First-principles data

| Crystal | Space group | Theory | Width of the Fermi-level window between the doping limits [eV] |
|---|---|---|---|
| Ag2CdSnTe4 | I-42m | derived from HSE06, and from the study of doping limits (r2SCAN+rVV10, against HSE06's band edges) | 0.40 |
| kesterite-type Cu2ZnGeS4 | - | derived from HSE06, and from the study of doping limits (r2SCAN, against HSE06's band edges) | 0.79 |